Compound  Symmetry  Method  Result
TaNb3V2C3  No. 156  PBEsol  volume of the conventional unit cell (Z = 1) 114.8 Å³
Sn3O2F2  No. 15  r2SCAN+rVV10  volume of the conventional unit cell 485.5 Å³; number of atoms in the cell 28